Computed values

Task: estimate the DFT (r2SCAN) result for Rb2Zn3ScF12 (#166).
Answer: absorption cross section per unit volume of a small sphere in water from 400 to 700 nm 3.6 μm²/μm³ and absorption cross section per unit volume of a small sphere in water from 700 to 1350 nm 7.4 μm²/μm³

Task: estimate the DFT (r2SCAN) result for Zn4Ga (#166).
Answer: absorption cross section per unit volume of a small sphere in water from 400 to 700 nm 5.5 μm²/μm³ and absorption cross section per unit volume of a small sphere in water from 700 to 1350 nm 1.0 μm²/μm³

Q: What does DFT (r2SCAN) give for Ca2Rh5InAs2 (#127)?
A: The absorption cross section per unit volume of a small sphere in water from 400 to 700 nm is 19 μm²/μm³ and the absorption cross section per unit volume of a small sphere in water from 700 to 1350 nm is 4.9 μm²/μm³.

Q: What does DFT (r2SCAN) give for Sr2AgAu4Al3 (#115)?
A: The absorption cross section per unit volume of a small sphere in water from 400 to 700 nm is 29 μm²/μm³ and the absorption cross section per unit volume of a small sphere in water from 700 to 1350 nm is 3.7 μm²/μm³.

Q: What does DFT (r2SCAN) give for Ti6GeSi2 (P-62m)?
A: The absorption cross section per unit volume of a small sphere in water from 400 to 700 nm is 15 μm²/μm³ and the absorption cross section per unit volume of a small sphere in water from 700 to 1350 nm is 3.9 μm²/μm³.

Task: estimate the DFT (r2SCAN) result for YSc2ZrN4 (#160).
Answer: absorption cross section per unit volume of a small sphere in water from 400 to 700 nm 6.4 μm²/μm³ and absorption cross section per unit volume of a small sphere in water from 700 to 1350 nm 29 μm²/μm³

Q: What does DFT (r2SCAN) give for HfTi2Bi (#123)?
A: The absorption cross section per unit volume of a small sphere in water from 400 to 700 nm is 11 μm²/μm³ and the absorption cross section per unit volume of a small sphere in water from 700 to 1350 nm is 3.7 μm²/μm³.

Task: estimate the DFT (r2SCAN) result for SrZn5Ga7 (#44).
Answer: absorption cross section per unit volume of a small sphere in water from 400 to 700 nm 6.0 μm²/μm³ and absorption cross section per unit volume of a small sphere in water from 700 to 1350 nm 1.5 μm²/μm³

Q: What does DFT (r2SCAN) give for Mn5Si (P4/mmm)?
A: The absorption cross section per unit volume of a small sphere in water from 400 to 700 nm is 14 μm²/μm³ and the absorption cross section per unit volume of a small sphere in water from 700 to 1350 nm is 5.7 μm²/μm³.

Task: estimate the DFT (r2SCAN) result for BaRu2Ga2B (#123).
Answer: absorption cross section per unit volume of a small sphere in water from 400 to 700 nm 14 μm²/μm³ and absorption cross section per unit volume of a small sphere in water from 700 to 1350 nm 7.6 μm²/μm³

Q: What does DFT (r2SCAN) give for Au7Sn3 (#12)?
A: The absorption cross section per unit volume of a small sphere in water from 400 to 700 nm is 14 μm²/μm³ and the absorption cross section per unit volume of a small sphere in water from 700 to 1350 nm is 2.6 μm²/μm³.

Q: What does DFT (r2SCAN) give for VW2B4 (Immm)?
A: The absorption cross section per unit volume of a small sphere in water from 400 to 700 nm is 17 μm²/μm³ and the absorption cross section per unit volume of a small sphere in water from 700 to 1350 nm is 3.4 μm²/μm³.

Q: What does DFT (r2SCAN) give for InGa6Sn2 (#12)?
A: The absorption cross section per unit volume of a small sphere in water from 400 to 700 nm is 6.4 μm²/μm³ and the absorption cross section per unit volume of a small sphere in water from 700 to 1350 nm is 1.8 μm²/μm³.

Q: What does DFT (r2SCAN) give for antiperovskite Ni3PdN?
A: The absorption cross section per unit volume of a small sphere in water from 400 to 700 nm is 22 μm²/μm³ and the absorption cross section per unit volume of a small sphere in water from 700 to 1350 nm is 6.3 μm²/μm³.

Q: What does DFT (r2SCAN) give for La2Pd3GaSn4 (#115)?
A: The absorption cross section per unit volume of a small sphere in water from 400 to 700 nm is 17 μm²/μm³ and the absorption cross section per unit volume of a small sphere in water from 700 to 1350 nm is 6.4 μm²/μm³.

Q: What does DFT (r2SCAN) give for FrZn3F9 (#191)?
A: The absorption cross section per unit volume of a small sphere in water from 400 to 700 nm is 15 μm²/μm³ and the absorption cross section per unit volume of a small sphere in water from 700 to 1350 nm is 45 μm²/μm³.

Task: estimate the DFT (r2SCAN) result for CaCr4C4 (#87).
Answer: absorption cross section per unit volume of a small sphere in water from 400 to 700 nm 15 μm²/μm³ and absorption cross section per unit volume of a small sphere in water from 700 to 1350 nm 5.3 μm²/μm³

Task: estimate the DFT (r2SCAN) result for Rh2InP (#59).
Answer: absorption cross section per unit volume of a small sphere in water from 400 to 700 nm 15 μm²/μm³ and absorption cross section per unit volume of a small sphere in water from 700 to 1350 nm 5.9 μm²/μm³

Q: What does DFT (r2SCAN) give for Ca2Pd3GeSi4 (#115)?
A: The absorption cross section per unit volume of a small sphere in water from 400 to 700 nm is 21 μm²/μm³ and the absorption cross section per unit volume of a small sphere in water from 700 to 1350 nm is 6.4 μm²/μm³.

Task: estimate the DFT (r2SCAN) result for Ir2GaAl (P4/mmm).
Answer: absorption cross section per unit volume of a small sphere in water from 400 to 700 nm 14 μm²/μm³ and absorption cross section per unit volume of a small sphere in water from 700 to 1350 nm 6.3 μm²/μm³

Task: estimate the DFT (r2SCAN) result for CuTiS3 (#62).
Answer: absorption cross section per unit volume of a small sphere in water from 400 to 700 nm 18 μm²/μm³ and absorption cross section per unit volume of a small sphere in water from 700 to 1350 nm 11 μm²/μm³

Q: What does DFT (r2SCAN) give for Y4Ru3Pd (P4/mmm)?
A: The absorption cross section per unit volume of a small sphere in water from 400 to 700 nm is 20 μm²/μm³ and the absorption cross section per unit volume of a small sphere in water from 700 to 1350 nm is 6.6 μm²/μm³.

Q: What does DFT (r2SCAN) give for Sc6InAs2Se3 (C2/m)?
A: The absorption cross section per unit volume of a small sphere in water from 400 to 700 nm is 19 μm²/μm³ and the absorption cross section per unit volume of a small sphere in water from 700 to 1350 nm is 9.2 μm²/μm³.

Task: estimate the DFT (r2SCAN) result for Sr2CuZn2 (#12).
Answer: absorption cross section per unit volume of a small sphere in water from 400 to 700 nm 36 μm²/μm³ and absorption cross section per unit volume of a small sphere in water from 700 to 1350 nm 5.0 μm²/μm³

Task: estimate the DFT (r2SCAN) result for Hf5ZrRu6 (Cmmm).
Answer: absorption cross section per unit volume of a small sphere in water from 400 to 700 nm 11 μm²/μm³ and absorption cross section per unit volume of a small sphere in water from 700 to 1350 nm 4.7 μm²/μm³

Q: What does DFT (r2SCAN) give for Y2ZrPt9 (#123)?
A: The absorption cross section per unit volume of a small sphere in water from 400 to 700 nm is 7.4 μm²/μm³ and the absorption cross section per unit volume of a small sphere in water from 700 to 1350 nm is 3.1 μm²/μm³.

Q: What does DFT (r2SCAN) give for BaPd2In3 (#63)?
A: The absorption cross section per unit volume of a small sphere in water from 400 to 700 nm is 21 μm²/μm³ and the absorption cross section per unit volume of a small sphere in water from 700 to 1350 nm is 6.6 μm²/μm³.

Q: What does DFT (r2SCAN) give for SrAu2Ge2 (I4/mmm)?
A: The absorption cross section per unit volume of a small sphere in water from 400 to 700 nm is 15 μm²/μm³ and the absorption cross section per unit volume of a small sphere in water from 700 to 1350 nm is 8.7 μm²/μm³.

Task: estimate the DFT (r2SCAN) result for Mg9InAl2 (#123).
Answer: absorption cross section per unit volume of a small sphere in water from 400 to 700 nm 6.5 μm²/μm³ and absorption cross section per unit volume of a small sphere in water from 700 to 1350 nm 1.5 μm²/μm³

Task: estimate the r²SCAN+rVV10 result for FrHPo (#38).
Answer: absorption cross section per unit volume of a small sphere in water from 400 to 700 nm 29 μm²/μm³ and absorption cross section per unit volume of a small sphere in water from 700 to 1350 nm 0.67 μm²/μm³

Task: estimate the DFT (r2SCAN) result for Zr3RhPt2ZnAl2 (#38).
Answer: absorption cross section per unit volume of a small sphere in water from 400 to 700 nm 13 μm²/μm³ and absorption cross section per unit volume of a small sphere in water from 700 to 1350 nm 5.2 μm²/μm³

Task: estimate the r²SCAN+rVV10 result for Sn4As2P (#121).
Answer: absorption cross section per unit volume of a small sphere in water from 400 to 700 nm 12 μm²/μm³ and absorption cross section per unit volume of a small sphere in water from 700 to 1350 nm 4.0 μm²/μm³